DFT results

compound & symmetry & functional & largest spin moment within a sphere [μB] & best other order less best altermagnet [meV per magnetic atom] \\
\hline
IrNiS$_{4}$ & P2$_{1}$/c, monoclinic & DFT (r2SCAN) & 1.26 & -47 \\